{"compound": "Ac₂LaN₆V₂", "space_group": "C2/m, #12", "method": "r²SCAN", "magnetic moment per formula unit [μB]": 0.00}
{"compound": "Cs₃Fe₄S₆", "space_group": "C2/m, #12", "method": "r²SCAN", "magnetic moment per formula unit [μB]": 0.00}
{"compound": "Li₃S₃Sb", "space_group": "R3m, #160", "method": "HSE06", "net moment per formula unit [μB]": 0.00}
{"compound": "Ru2Ir3Be4Si", "space_group": "R-3m", "method": "r²SCAN", "net moment per formula unit [μB]": 0.00}
{"compound": "LaNb8O14", "space_group": "Pbam", "method": "r²SCAN", "magnetic moment [μB/formula unit]": 0.00}
{"compound": "FeGePdS₄Sn", "space_group": "P2₁/c, #14", "method": "r2SCAN+rVV10", "magnetic moment [μB per formula unit]": 0.00}
{"compound": "SnFe3", "space_group": "Pm-3m", "method": "WC", "total magnetic moment [μB per formula unit]": 6.45}
{"compound": "V4GaAlN2", "space_group": "P-6m2", "method": "r²SCAN", "magnetic moment [μB/formula unit]": 0.00}
{"compound": "CoTeO3", "space_group": "Pnma", "method": "r2SCAN+U+rVV10", "total magnetic moment [μB per formula unit]": 0.00}
{"compound": "MnReSi₂Sr₂", "space_group": "P4̄m2, #115", "method": "N12", "remark": "another spin order may be lower", "M_tot [μB per formula unit]": 2.43}
{"compound": "MgO₉Sr₃V₂", "space_group": "P3̄m1, #164", "method": "r²SCAN", "magnetic moment [μB/formula unit]": 0.00}
{"compound": "LaN₂STa", "space_group": "P4mm, #99", "method": "r2SCAN+D4", "net moment per formula unit [μB]": 0.00}
{"compound": "AgBaF₁₁V₂", "space_group": "I4/m, #87", "method": "r²SCAN", "remark": "another spin order may be lower", "net magnetic moment [μB per formula unit]": 2.00}
{"compound": "AlCrF₆", "space_group": "R3̄, #148", "method": "r2SCAN+U", "magnetic moment per formula unit [μB]": 3.00}
{"compound": "Pt₅Sn₅Th₃Zr₂", "space_group": "R3m, #160", "method": "r²SCAN", "magnetic moment [μB per formula unit]": 0.00}
{"compound": "B₆FeV₂", "space_group": "R3̄m, #166", "method": "GGA-PBE", "M_tot [μB per formula unit]": 0.00}
{"compound": "AsTe₄Y", "space_group": "P4mm, #99", "method": "r2SCAN+D4", "total magnetic moment per formula unit [Bohr magnetons]": 0.00}
{"compound": "O₁₁P₂W₂", "space_group": "P2₁/c, #14", "method": "r2SCAN+U", "total spin moment [μB per formula unit]": 0.00}
{"compound": "Co₃GeSi₂Zr₃", "space_group": "P6̄2m, #189", "method": "r²SCAN", "net magnetic moment [μB/formula unit]": 0.00}
{"compound": "Al₁₃O₂₁Ta₃", "space_group": "P3̄, #147", "method": "r²SCAN", "net magnetic moment [μB/formula unit]": 0.00}
{"compound": "CoCuGe₄Mn₂Y₂", "space_group": "C222, #21", "method": "HISS", "remark": "another spin order may be lower", "magnetic moment [μB per formula unit]": 9.93}
{"compound": "SeTi", "space_group": "P6̄m2, #187", "method": "r²SCAN", "net magnetic moment [μB per formula unit]": 0.00}
{"compound": "FeTaSe4", "space_group": "P2/m", "method": "r2SCAN+rVV10", "magnetic moment [μB per formula unit]": 0.00}
{"compound": "CrMnSb2O8", "space_group": "Cmmm", "method": "r2SCAN+rVV10", "remark": "not the ground state", "magnetic moment [μB/formula unit]": 7.00}
{"compound": "CoMnNi₈Pd₂", "space_group": "P1̄, #2", "method": "HSE06", "remark": "another spin order may be lower", "net moment per formula unit [μB]": 13.34}
{"compound": "K2NiF6", "space_group": "Fm-3m", "method": "r2SCAN+U", "net magnetic moment [μB/formula unit]": 0.00}
{"compound": "MnNi₂Sc₂Sn", "space_group": "P3̄m1, #164", "method": "r2SCAN+rVV10", "remark": "another spin order may be lower", "net moment [μB/formula unit]": 4.47}
{"compound": "AlCo", "space_group": "R3̄m, #166", "method": "WC", "remark": "another spin order may be lower", "magnetic moment [μB/formula unit]": 0.69}
{"compound": "AgCsSn₂", "space_group": "Fd3̄m, #227", "method": "r²SCAN", "total magnetic moment [μB/formula unit]": 0.00}
{"compound": "Mg₂Pt₂Sn", "space_group": "P3̄m1, #164", "method": "GGA-PBE", "total magnetic moment [μB/formula unit]": 0.00}
{"compound": "BaFe₂O₆Ti", "space_group": "Cm, #8", "method": "r2SCAN+U", "remark": "the magnetic order is undecided", "total magnetic moment per formula unit [μB]": 3.75}
{"compound": "As₂Mn₂Na", "space_group": "I4/mmm, #139", "method": "r²SCAN", "magnetic moment [μB per formula unit]": 0.00}